First-principles data

| Compound | Space group | Functional | Conventional cell volume [Å³] | Number of atoms in the cell |
|---|---|---|---|---|
| Ag2KAsSe4 | I222 | r²SCAN+rVV10 | 419.7 | 16 |